Calculated properties

* MnRu3Si4 [P21, #4]: r2SCAN meta-GGA formation energy -0.57 eV/atom